Calculated properties

NiRuSi$_{4}$ (space group P4/mmm) by r2SCAN meta-GGA => root-mean-square Fermi velocity 6.50 10⁵ m/s, plasma frequency along a 5.54 eV, plasma frequency along b 5.54 eV, plasma frequency along c 4.73 eV
SrAlO$_{3}$ (space group Pm-3m) by r2SCAN meta-GGA => root-mean-square Fermi velocity 2.75 10⁵ m/s, plasma frequency along a 3.02 eV, plasma frequency along b 3.02 eV, plasma frequency along c 3.02 eV
CdI2-type palladium ditelluride by r2SCAN meta-GGA => root-mean-square Fermi velocity 7.80 10⁵ m/s
Cr$_{5}$B$_{3}$ (space group I4/mcm) by r2SCAN meta-GGA => root-mean-square Fermi velocity 3.10 10⁵ m/s, plasma frequency along a 4.19 eV, plasma frequency along b 4.19 eV, plasma frequency along c 4.76 eV
LuHf$_{3}$C$_{4}$ (space group Cmmm) by r2SCAN meta-GGA => root-mean-square Fermi velocity 7.10 10⁵ m/s, plasma frequency along a 5.22 eV, plasma frequency along b 5.12 eV, plasma frequency along c 5.25 eV
Mg$_{2}$InN (space group P6$_{3}$/mmc) by r2SCAN meta-GGA => root-mean-square Fermi velocity 7.75 10⁵ m/s, plasma frequency along a 5.80 eV, plasma frequency along b 5.80 eV, plasma frequency along c 2.03 eV
ZrV (space group Pm-3m) by r2SCAN meta-GGA => root-mean-square Fermi velocity 4.24 10⁵ m/s, plasma frequency along a 3.33 eV, plasma frequency along b 3.33 eV, plasma frequency along c 3.33 eV
B2 ScIr (space group Pm-3m) by r2SCAN meta-GGA => root-mean-square Fermi velocity 6.76 10⁵ m/s, plasma frequency along a 3.57 eV, plasma frequency along b 3.57 eV, plasma frequency along c 3.57 eV
Ni$_{3}$Cu$_{4}$Zn (space group C2/m) by r2SCAN meta-GGA => root-mean-square Fermi velocity 4.73 10⁵ m/s, plasma frequency along a 4.86 eV, plasma frequency along b 5.55 eV, plasma frequency along c 5.27 eV